Q: What does HSE06 hybrid DFT give for interstitial Mg in LiNbO3-type magnesium metastannate (remark: further charges may be stable)?
A: The double donor level (2+/1+) above E_v is 3.98 eV, the double donor level (2+/1+) below E_c is 0.16 eV, the donor level (1+/0) above E_v is 4.10 eV and the donor level (1+/0) below E_c is 0.04 eV.

Q: What does r2SCAN+rVV10 give for As substituting for P in a sheet of NaAlP2Se6 (25% As)?
A: The electron affinity is 4.09 eV.